DFT results

C24H20Cl2CuN4O4 (P-1) was studied in r2SCAN+rVV10, where its effective mass of electrons equals 17.00 m_0. Within r2SCAN+rVV10, FeP4Ru (P2/m) (-1% biaxial strain in the (001) plane) is found to have an effective mass of electrons of 1.13 m_0. C6H6N2O2S (P21/c) was studied in r2SCAN+rVV10, where its effective mass of electrons equals 14.00 m_0. AgNaIn2Te4 (I-42m) was studied in DFT (r2SCAN), where its effective mass of electrons equals 0.11 m_0. Hf2Pt3SSe9 (Cm) was studied in rMS-RPBEl, where its effective mass of electrons equals 0.63 m_0. layered perovskite Nb2O7Sr2 (Cmc2_1) (-2% uniaxial strain along [100]) was studied in DFT (PBEsol), where its effective mass of electrons equals 1.03 m_0. Within DFT (PBEsol), Ca2MnO6Sb (C2/m) (+3.6% shear strain between [001] and [010]) (remark: not the ground state; doubtful: the gap is so narrow that the bands may be inverted) is found to have an effective mass of electrons of 0.82 m_0. Within DFT (r2SCAN), Cu4Dy4K2S9 (C2/m) is found to have an effective mass of electrons of 0.68 m_0. Within r2SCAN+rVV10, IPSr2 (R-3m) is found to have an effective mass of electrons of 0.44 m_0. tellurite (O2Te) (at 4 GPa) was studied in vdW-DF2, where its effective mass of electrons equals 0.60 m_0. Within r2SCAN+rVV10, alpha-N2O4 is found to have an effective mass of electrons of 9.50 m_0. Within DFT (r2SCAN), B6O12SeZn4 (I-43m) is found to have an effective mass of electrons of 0.49 m_0. N10Si7Sr (Pc) was studied in DFT (r2SCAN), where its effective mass of electrons equals 0.49 m_0. Within OFR2, AgCd2AlSe4 (I-42m) is found to have an effective mass of electrons of 0.11 m_0. Within PBEsol+D3(BJ), C3Si2 (C2/m) (+2% uniaxial strain along [100], other dimensions held) is found to have an effective mass of electrons of 0.55 m_0. Within vdW-DF-cx, ordered K2Te0.5Se0.5 (P4/mmm) is found to have an effective mass of electrons of 0.30 m_0. BiLiSr (Pnma) was studied in r2SCAN+rVV10, where its effective mass of electrons equals 0.43 m_0. Within DFT (r2SCAN), Ca3O7Zr2 (Cmcm) is found to have an effective mass of electrons of 0.76 m_0. Ba2S4Te (P2_1/m) was studied in r2SCAN+rVV10, where its effective mass of electrons equals 0.69 m_0. Within r2SCAN+U, F6K2NiRh (I4/mmm) is found to have an effective mass of electrons of 1.40 m_0. CdK2Te4Th (P2/m) was studied in DFT (r2SCAN), where its effective mass of electrons equals 0.54 m_0. Within r2SCAN+U, Fe2InO4 (Cm) is found to have an effective mass of electrons of 1.30 m_0. Within DFT (r2SCAN), CaF6Sn2 (C2/c) is found to have an effective mass of electrons of 2.60 m_0. Within DFT (r2SCAN), Cd3Pb5Se4Sn2Te6 (C2) (remark: doubtful: the gap is so narrow that the bands may be inverted) is found to have an effective mass of electrons of 0.23 m_0. C7H4N4S (P2_1/c) was studied in r2SCAN+rVV10, where its effective mass of electrons equals 5.80 m_0. Within r2SCAN+U+rVV10, Br6CsNiSc (P312) is found to have an effective mass of electrons of 23.00 m_0. C11H14N2O4S (P21) was studied in r2SCAN+rVV10, where its effective mass of electrons equals 6.00 m_0. S2Br2 (Aea2) was studied in r2SCAN+rVV10, where its effective mass of electrons equals 3.50 m_0. urea (CH4N2O) (P-421m) (at 6 GPa) was studied in rVV10, where its effective mass of electrons equals 0.71 m_0. Within r2SCAN+U+rVV10, CsMnCl3 (Pm-3m) is found to have an effective mass of electrons of 0.59 m_0. NaSrCuS2 (P2/c) was studied in DFT (r2SCAN), where its effective mass of electrons equals 0.48 m_0. Within r2SCAN+rVV10, Cs3LaS6Y2 (C2/m) is found to have an effective mass of electrons of 0.53 m_0.